NbO6RuSr [P-31m, No. 162]
functional: DFT (r2SCAN)
cell volume V (Z = 2): 253.3 Å³

As2Ge3P3SbZn3 [Cm, No. 8]
functional: DFT (PBEsol)
cell volume V: 526.7 Å³
number of atoms in the cell: 24

Al4AsSb3 [I-42m]
functional: optB88-vdW
cell volume V: 453.0 Å³
number of atoms in the cell: 16
volume per atom: 28.31 Å³

Ge2N2O [Imm2, No. 44]
functional: MACE-MPA-0+D3(BJ) (machine-learned potential)
cell volume V (Z = 2): 136.8 Å³
volume per atom: 13.68 Å³

O2SiSnSr6 [Fm-3m, No. 225]
functional: PBEsol+D3(BJ)
cell volume V (40 atoms): 991.2 Å³

NbTa4W5 [P4/mmm, No. 123]
functional: PET-MAD-S 1.6 (machine-learned potential)
cell volume V: 168.8 Å³
number of formula units Z: 1
volume per atom: 16.88 Å³

LiNaS2Zn [P3m1, No. 156]
functional: AM05
cell volume V: 91.47 Å³
number of atoms in the cell: 5

AsGa2InP2 [Imm2, No. 44]
functional: DFT-LDA
cell volume V (Z = 2): 267.2 Å³

Co2GaHf2InIr2 [P-4m2, No. 115]
functional: DFT (PBEsol)
cell volume V: 121.2 Å³
number of formula units Z: 1
volume per atom: 15.15 Å³

BiBr4Cl2InRb2 [P1, No. 1]
functional: PET-MAD-S 1.6 (machine-learned potential)
cell volume V (10 atoms): 378.6 Å³
volume per atom: 37.86 Å³

SrAg2Si2 [I4/mmm]
functional: LAK
cell volume V: 212.3 Å³
number of atoms in the cell: 10

Ca4GeTe5 [I4/mmm]
functional: DFT (r2SCAN)
cell volume V: 630.4 Å³
number of atoms in the cell: 20

Mo3NbW2 [Cmmm, No. 65]
functional: r2SCAN+SOC
cell volume V (12 atoms): 192.8 Å³

LiHgMnF6 [C2/c]
functional: PBE+U
cell volume V: 492.8 Å³
number of formula units Z: 4

Ba2O6TiZr [Fm-3m, No. 225]
functional: DFT (PBE)
cell volume V: 559.3 Å³
number of formula units Z: 4

AlInZr2 [P4/mmm, No. 123]
functional: r2SCAN+rVV10
cell volume V: 81.60 Å³
number of formula units Z: 1

copper monosulfide (CuS) [P4_2/mmc, No. 131]
functional: optB88-vdW
cell volume V (4 atoms): 74.52 Å³

B20 cobalt monosilicide
functional: DFT (PBEsol)
cell volume V (Z = 4): 84.43 Å³

As4Sc3Ti [P4/mmm, No. 123]
functional: DFT (r2SCAN)
cell volume V (8 atoms): 157.0 Å³

Ge3HfO8 [P2/m, No. 10]
functional: DFT (PBEsol)
cell volume V (12 atoms): 121.9 Å³

CHfMoN [Pm, No. 6]
functional: DFT (PBEsol)
cell volume V: 139.9 Å³
number of formula units Z: 3
volume per atom: 11.66 Å³

Ti7Zn3 [C2/m, No. 12]
functional: DFT (r2SCAN)
cell volume V (Z = 2): 321.6 Å³

Cu2HfIn [Fm-3m, No. 225]
functional: DFT (r2SCAN)
cell volume V: 255.2 Å³
number of formula units Z: 4
volume per atom: 15.95 Å³

MgGa2SiAs4 [I-42m]
functional: r2SCAN+rVV10
cell volume V (Z = 2): 366.2 Å³

Cs2Te6Zr3 [C2/m, No. 12]
functional: DFT (r2SCAN)
cell volume V: 816.9 Å³
number of formula units Z: 2

Ta4TiW3 [Pmmm, No. 47]
functional: DFT (r2SCAN)
cell volume V (Z = 1): 135.7 Å³

Hf3OZr6 [Cmc2_1, No. 36]
functional: DFT (r2SCAN)
cell volume V: 842.4 Å³
number of formula units Z: 4

Au4Cd3Zn [Im-3m, No. 229]
functional: DFT (r2SCAN)
cell volume V: 289.3 Å³
number of formula units Z: 2

MoN4Ti2 [Pmma, No. 51]
functional: DFT (r2SCAN)
cell volume V: 291.5 Å³
number of formula units Z: 4
volume per atom: 10.41 Å³

BaPdSr3 [I4mm, No. 107]
functional: optB88-vdW
cell volume V: 425.2 Å³
number of atoms in the cell: 10
volume per atom: 42.52 Å³

Al2BaZn [R-3m, No. 166]
functional: DFT (r2SCAN)
cell volume V (hexagonal axes, 12 atoms): 314.2 Å³

CuGa3Mg3Pt2 [P-62m, No. 189]
functional: DFT (PBEsol)
cell volume V: 145.2 Å³
number of formula units Z: 1